Computed values

DFT (r2SCAN) run on Co14NiIr (space group P4/mmm, tetragonal) finished: μ_0M_s = 1.82 T, spin polarization P at the Fermi energy = -61 %
hybrid DFT (HSE06) run on anti-ThCr2Si2-type La2BiO2, Bi 4f7/2 XPS peak finished: binding energy EB (EF = 0) = 154.48 eV